First-principles data

- ZrCoBi in F-43m: PET-OMat-S (machine-learned potential) conventional cell volume 241.7 Å³, number of formula units Z 4
- rhombohedral AlB4P5 in R3m: r2SCAN+SOC unit cell volume (hexagonal axes, 30 atoms) 397.5 Å³
- monoclinic MgGeC2N4 in C2/m: PBE volume of the conventional unit cell (Z = 2) 198.6 Å³, volume per atom 12.42 Å³
- cubic AgTeF6 in Fm-3m: PET-MAD-S 1.6 (machine-learned potential) volume of the unit cell 644.3 Å³, number of atoms in the cell 32
- monoclinic Y3AlO6 in Cm: MACE-MPA-0 (machine-learned potential) unit cell volume (Z = 2) 298.1 Å³
- tetragonal Rb2Mg6O7 in P4_2/mnm: HSE06 unit cell volume (Z = 2) 444.3 Å³
- cubic RuPtRhAl in F-43m: HSEsol unit cell volume 220.2 Å³, number of atoms in the cell 16, volume per atom 13.76 Å³
- rhombohedral indium(II) sulfide in R3m: r2SCAN+D4 unit-cell volume (hexagonal axes, Z = 6) 318.5 Å³
- orthorhombic Ca3GeS in Imma: PBEsol unit-cell volume 550.8 Å³, number of atoms in the cell 20
- cubic Nb12CuPb3 in Fm-3: HSE06 cell volume 1177 Å³, number of atoms in the cell 64
- hexagonal terbium trihydroxide in P6_3/m: r²SCAN unit cell volume 121.4 Å³, number of formula units Z 2, volume per atom 8.670 Å³
- cubic titanium(IV) carbide: r²SCAN unit cell volume (8 atoms) 81.34 Å³, volume per atom 10.17 Å³
- cubic Hf2CrMn in Fm-3m: HSE06 conventional cell volume 274.8 Å³, number of formula units Z 4
- BaPdBiSb in Cmcm: PBEsol unit cell volume 458.2 Å³, number of formula units Z 4, volume per atom 28.64 Å³
- rhombohedral Sb3Te4 in R-3m: rev-vdW-DF2 cell volume (hexagonal axes) 677.7 Å³, number of formula units Z 3
- rhombohedral potassium metaniobate in R-3: r2SCAN+D3(BJ)-ATM conventional cell volume (hexagonal axes) 451.1 Å³, number of formula units Z 6